First-principles data

silver tantalate (AgTaO3) [Pm-3m, No. 221] by PBE → unit-cell volume 63.67 Å³, number of atoms in the cell 5
HgTe [Pa-3] by PBE → volume of the unit cell 534.1 Å³, number of formula units Z 8
InSCl [P21/c, No. 14] by r2SCAN+rVV10 → volume of the unit cell (12 atoms) 293.6 Å³, volume per atom 24.47 Å³
rubidium sodium yttrium chloride RbNa2YCl6 [R3, No. 146] by LDA → unit cell volume (hexagonal axes) 789.0 Å³, number of formula units Z 3
MgTaB4 [P6/mmm] by r2SCAN → unit cell volume (Z = 1) 56.10 Å³
Ta2Mo4CrWN4 [I4mm, No. 107] by PBEsol → unit-cell volume 282.3 Å³, number of atoms in the cell 24
EuZn2P2 [P-3m1] by MACE-MPA-0 (machine-learned potential) → cell volume 99.16 Å³, number of atoms in the cell 5
BSF [P3m1, No. 156] by rev-vdW-DF2 → unit-cell volume 40.73 Å³, number of formula units Z 1, volume per atom 13.58 Å³
SiO2 [I4/mmm] by non-SCC DFTB (tight binding) → unit cell volume (24 atoms) 400.4 Å³
lithium niobium telluride Li3NbTe4 [P-43m, No. 215] by r2SCAN → conventional cell volume (Z = 1) 292.2 Å³
BiSbSe2Cl2 [Pm, No. 6] by LDA → unit cell volume (6 atoms) 163.1 Å³
Zn-Bi compound ZnBi [Pbca, No. 61] by PET-OMat-S (machine-learned potential) → unit cell volume (16 atoms) 452.4 Å³